| crystal | space group | case | functional | remark | result | lab value |
|---|---|---|---|---|---|---|
| Sr6Ag5Ga | Immm, no. 71 | - | DFT-r2SCAN | - | L* (CIELAB colour) 70; a* coordinate in CIELAB color space 1; b* coordinate in CIELAB colour space -9; CIELAB chroma C* 9 | - |
| cubic Mn2NiGa | - | - | DFT-r2SCAN | - | volume dependence of the magnetic moment, ∂ln m/∂ln V 0.68; hydrostatic bulk modulus 121 GPa | - |
| LaYO2Se | P21/m, no. 11 | - | DFT-r2SCAN | - | E_hull 16 meV per atom; crystal binding energy relative to isolated atoms 6.64 eV atom⁻¹; calculated density 5.53 g/cc | - |
| CoN2F2 | P-3m1, no. 164 | - | r²SCAN+rVV10 | - | electron DOS mass mde 21 mₑ; effective density of states for electrons at T = 300 K 2.4e+21 cm^-3; energy separation to the next conduction band of the same spin 0.00 eV; effective hole mass 30 mₑ; density of states effective mass of holes 20 mₑ; Nv at 300 K 2.3e+21 cm^-3 | - |
| tetragonal MoSi2 (110) on a hexagonal WSe2 (0001) substrate | - | - | r²SCAN+rVV10 | this method failed a lab check: work of separation | ideal work of separation 0.554 J/m^2 | - |
| ZrNbFe2 | Fm-3m, no. 225 | - | DFT-r2SCAN | - | magnetization M 0.00 Bohr magnetons per atom | - |
| NiTiTeO6 | P-31c | at 600 K | r²SCAN+U | - | intragrain lattice thermal conductivity along a for a grain size of 100 nm 3.2 W/(m K); κL along b in a single 100 nm grain 3.2 W/(m K); κL ∥ c (within one 100 nm grain) 2.7 W/(m K) | - |
| Pt5Se4 | P21/c | - | DFT-r2SCAN | - | ΔEf -0.38 eV atom⁻¹ | formation enthalpy = -265.4 kJ/mol (298 K) |
| Mn3O2F4 | P42/mnm, no. 136 | - | r²SCAN+U | - | magnetization M 0.00 Bohr magnetons per atom | - |
| TiSnO3 | P21/m, no. 11 | evaluated at temperature T = 300 K | r²SCAN+rVV10 | - | median phonon group velocity (heat-carrying modes, minimum-κ direction) 1.6 km s⁻¹; median relaxation time τ of the heat carriers in the most thermally resistive direction 7.6 ps | - |
| Li4RaSb2 | R-3m, no. 166 | - | DFT-r2SCAN | - | calculated VBM–CBM gap 0.88 eV | - |
| Rb2LiVCl6 | C2/m, no. 12 | - | r²SCAN+U+rVV10 shifted to the HSE06 gap | - | refractive index extrapolated to infinite wavelength 1.74; clamped-ion dielectric permittivity ε(∞) 3.02; index of refraction at 589 nm 1.77; long-wavelength Δn 0.019; refractive-index anisotropy at 589 nm 0.023; constringence 30 | - |